Computed values

When B2Ba3O12Ti3 [P-62m] is calculated with DFT-r2SCAN, the unit cell volume is 255.8 Å³, the number of atoms in the cell is 20 and the volume per atom is 12.79 Å³.
We ran PET-OMAD-S (machine-learned potential) on Ga3N4Sc [Pm-3m] and found that its unit cell volume is 79.87 Å³ and its number of formula units Z is 1.
When ScInGa2O6 [P-3m1] is calculated with DFT-PBE, the unit cell volume (Z = 1) is 117.0 Å³ and the volume per atom is 11.70 Å³.
When B2 ScZn [Pm-3m] is calculated with DFT-PBEsol, the unit cell volume (Z = 1) is 36.03 Å³ and the volume per atom is 18.01 Å³.
We ran PBE+D3(BJ) on C2GeSn3 [I-4m2] and found that its unit cell volume is 237.4 Å³, its number of formula units Z is 2 and its volume per atom is 19.79 Å³.
We ran DFT-r2SCAN on CoCu4La2Ni5 [Cmmm] and found that its unit cell volume (Z = 2) is 350.3 Å³.
When GeLi2S4Th [P2/m] is calculated with PET-MAD-S 1.6 (machine-learned potential), the unit cell volume is 165.4 Å³, the number of atoms in the cell is 8 and the volume per atom is 20.68 Å³.
When Fr2CaZnI6 [P-3m1] is calculated with PET-MAD-S 1.6 (machine-learned potential), the unit cell volume is 435.0 Å³, the number of formula units Z is 1 and the volume per atom is 43.50 Å³.
When Ca2CuF8Sr [P-1] is calculated with DFT-r2SCAN, the unit cell volume is 166.4 Å³ and the number of atoms in the cell is 12.
We ran DFT-r2SCAN on NOTi3 [C2/m] and found that its unit cell volume (20 atoms) is 223.6 Å³.
When CdCoO2 [P4/nmm] is calculated with SevenNet-l3i5 (machine-learned potential) (remark: not the ground state), the unit cell volume is 96.84 Å³ and the number of atoms in the cell is 8.
When δ-Al3Ni2 [P-3m1] is calculated with MEAM (force field), the unit cell volume (Z = 1) is 69.90 Å³.
When LaSc3Au2 [Pmc21] is calculated with DFT-r2SCAN, the unit cell volume (Z = 2) is 283.2 Å³ and the volume per atom is 23.60 Å³.
We ran WC on O2Sn [P3_221] and found that its unit cell volume is 151.9 Å³, its number of formula units Z is 3 and its volume per atom is 16.88 Å³.
We ran DFT-r2SCAN on Ta11Mn [Cmmm] and found that its unit cell volume (24 atoms) is 419.3 Å³ and its volume per atom is 17.47 Å³.
We ran Stillinger-Weber (force field) on HgZnSeTe [R3m] and found that its unit cell volume (hexagonal axes) is 332.3 Å³, its number of formula units Z is 3 and its volume per atom is 27.70 Å³.
When GaIn2NSb2 [P-4m2] is calculated with PET-OMat-S (machine-learned potential), the unit cell volume (Z = 2) is 317.3 Å³.
We ran r²SCAN+D4 on B2CLu [Pbam] and found that its unit cell volume is 159.8 Å³ and its number of formula units Z is 4.
We ran DFT-r2SCAN on Cu2NiSr [R-3m] and found that its unit cell volume (hexagonal axes, 12 atoms) is 228.6 Å³ and its volume per atom is 19.05 Å³.
When Nb2Pt [P4/nmm] is calculated with DFT-HSE06, the unit cell volume is 102.2 Å³ and the number of atoms in the cell is 6.
When AlHfPt [P6_3/mmc] is calculated with DFT-r2SCAN, the unit cell volume (Z = 2) is 102.2 Å³.
When Ca12O4SiSn3 [Im-3m] is calculated with DFT-r2SCAN, the unit cell volume (40 atoms) is 883.3 Å³.
We ran rVV10 on BrFPb [Cmcm] and found that its unit cell volume (Z = 4) is 326.6 Å³.
When InSn [P4/mmm] is calculated with DFT-PBE, the unit cell volume is 55.89 Å³, the number of formula units Z is 1 and the volume per atom is 27.95 Å³.